Calculated properties

WGeSi (I4mm) / LDA / average DOS within approximately ±0.2 eV of the Fermi level: 0.152 states/eV per atom / average Fermi velocity: 5.088 10⁵ m/s
Pt4SiP (R-3m) / PBEsol / average DOS within approximately ±0.2 eV of the Fermi level: 0.790 states/eV per atom / directionally averaged bare plasma frequency: 5.589 eV / unscreened plasma energy in the basal plane: 5.572 eV / free-carrier plasma energy in the c direction: 5.622 eV / ⟨ρλ⟩ (orientational average): 8.096 10⁻¹⁶ Ω m² / basal-plane ρλ: 8.136 10⁻¹⁶ Ω m²
Ni2Nb (Immm) / MS-PBEl / average DOS within approximately ±0.2 eV of the Fermi level: 0.710 states/eV per atom / average Fermi velocity: 3.640 10⁵ m/s
Ni2CuSn (P4/mmm) / HSE06 / average DOS within approximately ±0.2 eV of the Fermi level: 0.358 states/eV per atom / average Fermi velocity: 6.582 10⁵ m/s / polycrystalline shear modulus in the Voigt-Reuss-Hill approximation: 62.84 GPa / modulus of elasticity (Hill average): 166.5 GPa / elastic constant C11: 218.5 GPa / elastic constant C12: 114.6 GPa
MoWTa2N4 (P3m1), pressure: 2 GPa / LDA / average DOS within approximately ±0.2 eV of the Fermi level: 0.291 states/eV per atom
(100) MoW2Ta3 surface (P2/m), thickness t = 5.6 Å / HSE06 / average DOS within approximately ±0.2 eV of the Fermi level: 0.750 states/eV per atom
Ti2N (P-3m1), sheared by +1.2% between the [11-20] and [1-100] axes / PBEsol / average DOS within approximately ±0.2 eV of the Fermi level: 1.076 states/eV per atom / average Fermi velocity: 2.105 10⁵ m/s / strain energy: 0.790 meV/atom / shear stress σs: 1.818 GPa
Au6NiCoMn (Cm) / r2SCAN / average DOS within approximately ±0.2 eV of the Fermi level: 0.473 states/eV per atom / spin polarization ratio near the Fermi energy: -36.38 % / largest local magnetic moment (spin contribution): 4.280 Bohr magnetons
Zn3Sc2Hf (P4/mmm) / PBEsol / average DOS within approximately ±0.2 eV of the Fermi level: 0.907 states/eV per atom / polycrystalline shear modulus in the Voigt-Reuss-Hill approximation: 45.98 GPa / modulus of elasticity (Hill average): 118.9 GPa / elastic constant C11: 122.8 GPa / elastic constant C12: 83.06 GPa / elastic constant C13: 81.67 GPa
HfZrZn2Ga4 (I4/mmm), +0.5% biaxial strain in the (110) plane / PBEsol / average DOS within approximately ±0.2 eV of the Fermi level: 0.261 states/eV per atom / strain energy: 0.570 meV/atom / average in-plane normal stress (+ tensile, − compressive): 1.204 GPa
BaFe2PAs (I4mm) / PBEsol / average DOS within approximately ±0.2 eV of the Fermi level: 0.579 states/eV per atom / polycrystalline shear modulus in the Voigt-Reuss-Hill approximation: 54.45 GPa / modulus of elasticity (Hill average): 136.6 GPa / elastic constant C11: 184.1 GPa / elastic constant C12: 61.30 GPa / elastic constant C13: 65.97 GPa
Ru2La3Ge3 (C2/m) / r2SCAN / average DOS within approximately ±0.2 eV of the Fermi level: 0.474 states/eV per atom / polycrystalline shear modulus in the Voigt-Reuss-Hill approximation: 34.15 GPa / modulus of elasticity (Hill average): 86.67 GPa / ν_VRH: 0.269 / speed of sound (longitudinal, polycrystalline): 3.835 km/s / vt (polycrystal): 2.155 km/s